Simulation summary

At the PBEsol+DMFT level, MoAl4 (I4/m) shows a largest lasting magnetic moment of any d shell in the paramagnetic regime of 0.190 μ_B, a largest instantaneous d-electron local moment of 1.713 μ_B and a quasiparticle mass enhancement 1/Z of 1.102.

According to DFT-r2SCAN, an Al atom occupying a Mg lattice site in MgNbGa2 (P4/mmm) (1 in 8) has a lattice parameter a of 4.097 Å, a lattice constant c of 3.902 Å, a mean dopant-site bond length (CN = 12) of 2.814 Å and a per-atom volume change ΔV/V0 of -0.495 %.